| Crystal | Space group | Functional | Mean linear CTE at 300 K (r2SCAN+U, full QHA) [ppm/K] | Fraction of the positive contribution to thermal expansion canceled by modes with negative Grüneisen parameters at 300 K (r2SCAN+U) [%] |
|---|---|---|---|---|
| Al2 Be1 Mn1 O6 | P-1 | r²SCAN+U | 6.1 | 0.0 |